Computed values

r2SCAN gives ScSeS (C2/m) an effective hole mass parallel to b of 0.29 m₀, a hole effective mass at 22° from the c* axis of 0.54 m₀ and an effective mass of holes at an angle of 3° to [10−1] of 2.3 m₀.
r²SCAN+rVV10 gives HfPoSe4 (P2/m) a hole band mass in a direction inclined at 21° to [100] of 0.33 m₀, an effective hole mass parallel to b of 1.0 m₀ and an effective mass of holes at an angle of 20° to [101] of 1.2 m₀.
r²SCAN+U predicts that FeV3O8 (Cm) has an effective hole mass parallel to b of 4.4 m₀ and a hole effective mass at 8° from the c* axis of 35 m₀.
r2SCAN predicts that Na3LiFeH6 (R-3m) has a m* of holes parallel to the (001) plane of 14 m₀ and a m_h* along c of 23 m₀.
r²SCAN+U predicts that Na4Sc3VO8 (R-3m) has a m* of holes parallel to the (001) plane of 5.0 m₀.
r²SCAN+rVV10 predicts that C15H8ClNO2 (P-1) has an effective mass of holes at an angle of 23° to [01−1] of 5.8 m₀, an effective mass of holes at an angle of 10° to [011] of 7.8 m₀ and a hole band mass in a direction inclined at 6° to [100] of 18 m₀.
r2SCAN gives BaCaAl4O8 (P-31m) a m* of holes parallel to the (001) plane of 3.6 m₀ and a m_h* along c of 7.7 m₀.
r²SCAN+U+rVV10 gives CsTiSn2Cl8 (P-1) an effective mass of holes at an angle of 10° to [01−1] of 3.4 m₀, a hole effective mass at 21° from the normal to the bc plane of 5.5 m₀ and an effective mass of holes at an angle of 14° to [1−1−1] of 16 m₀.
r²SCAN+rVV10 predicts that technetium tetrabromide (Pbca) has an effective hole mass parallel to b of 13 m₀ and a m_h* along c of 17 m₀.
r²SCAN+rVV10 gives Tl2Zn2CrSe4 (C2/m) an effective mass of holes at an angle of 22° to [101] of 0.82 m₀, an effective hole mass parallel to b of 2.3 m₀ and an effective mass of holes at an angle of 19° to [10−1] of 18 m₀.
r²SCAN+rVV10 predicts that K3Sm2TbTe6 (C2/m) has an effective hole mass parallel to b of 0.38 m₀, a hole effective mass along the a axis of 0.38 m₀ and a hole effective mass perpendicular to the ab plane of 2.1 m₀.
r²SCAN+rVV10 predicts that PbZrCl6 (C2/m) has a hole effective mass along [101] of 0.41 m₀, a hole effective mass along [10−1] of 0.66 m₀ and an effective hole mass parallel to b of 22 m₀.
r2SCAN predicts that BaAs2O6 (P-31m) has a m* of holes parallel to the (001) plane of 4.4 m₀ and a m_h* along c of 4.4 m₀.
r²SCAN+rVV10 gives Ba2MgSe3 (Pnma) a m_h* along c of 0.67 m₀, a hole effective mass along the a axis of 1.3 m₀ and an effective hole mass parallel to b of 3.4 m₀.
r²SCAN+rVV10 predicts that CaYCuTe2Se (Cmcm) has a m_h* along c of 0.36 m₀, an effective hole mass parallel to b of 0.78 m₀ and a hole effective mass along the a axis of 0.80 m₀.
r2SCAN gives Li3PaSe4 (P2/c) a hole effective mass along [101] of 0.75 m₀, an effective hole mass parallel to b of 0.80 m₀ and an effective mass of holes at an angle of 2° to [10−1] of 15 m₀.
r²SCAN+U predicts that AcCrTeO6 (P312) has a m* of holes parallel to the (001) plane of 13 m₀ and a m_h* along c of 30 m₀.
r²SCAN+rVV10 gives TlTcH2Br8 (C2/m) a m_h* along c of 0.43 m₀, an effective hole mass parallel to b of 6.6 m₀ and a hole effective mass along a* of 22 m₀.
r²SCAN+rVV10 gives K6Tl3Cl14 (P3) a m* of holes parallel to the (001) plane of 24 m₀ and a m_h* along c of 42 m₀.
r²SCAN+rVV10 predicts that SrMgAsBr (R-3m) has a m* of holes parallel to the (001) plane of 0.95 m₀.
r2SCAN gives RbNa2SbO4 (I-42m) a m* of holes parallel to the (001) plane of 5.6 m₀ and a m_h* along c of 20 m₀.
r²SCAN+rVV10 gives Rb2Se5 (P212121) a hole effective mass along the a axis of 2.0 m₀, an effective hole mass parallel to b of 3.8 m₀ and a m_h* along c of 13 m₀.
r²SCAN+U predicts that ScInW2O8 (P-3m1) has a m_h* along c of 1.8 m₀.
r²SCAN+U predicts that Zn2FeNpO6 (P-1) has an effective mass of holes at an angle of 20° to [110] of 3.8 m₀, an effective mass of holes at an angle of 20° to [011] of 8.4 m₀ and a hole band mass in a direction inclined at 29° to [100] of 14 m₀.
r²SCAN+rVV10 gives CsK2In3Br6 (C2/m) an effective hole mass parallel to b of 0.61 m₀, a m_h* along c of 1.5 m₀ and a hole effective mass along a* of 31 m₀.
r2SCAN gives BaAuScSe2S (Cmcm) a hole effective mass along the a axis of 0.30 m₀, a m_h* along c of 1.1 m₀ and an effective hole mass parallel to b of 1.7 m₀.
r2SCAN predicts that Zn7P10 (Fdd2) has a hole effective mass along the a axis of 0.69 m₀, an effective hole mass parallel to b of 1.5 m₀ and a m_h* along c of 1.6 m₀.
r2SCAN gives Bi3O4Br (Pnna) a m_h* along c of 3.0 m₀, a hole effective mass along the a axis of 3.6 m₀ and an effective hole mass parallel to b of 30 m₀.
r2SCAN gives ErYO2(OH)2 (Pm) a hole effective mass along the a axis of 0.90 m₀, an effective hole mass parallel to b of 1.4 m₀ and a hole effective mass perpendicular to the ab plane of 17 m₀.
r²SCAN+rVV10 gives BaLaAgTe3 (P21/m) an effective hole mass parallel to b of 0.35 m₀, a hole effective mass at 11° from the normal to the bc plane of 3.1 m₀ and a m_h* (11° from c) of 14 m₀.
r2SCAN gives CeTh2O6 (P-3m1) a m* of holes parallel to the (001) plane of 1.6 m₀ and a m_h* along c of 1.4 m₀.
r2SCAN predicts that RaCrTeO6 (C2) has an effective hole mass parallel to b of 5.0 m₀, an effective mass of holes at an angle of 5° to [10−1] of 5.6 m₀ and an effective mass of holes at an angle of 12° to [101] of 14 m₀.